DFT results

Formula  Space group  Functional  Unit cell volume [Å³]  Number of formula units Z
MgSc4ON4  I4/m  r2SCAN meta-GGA  222.4  2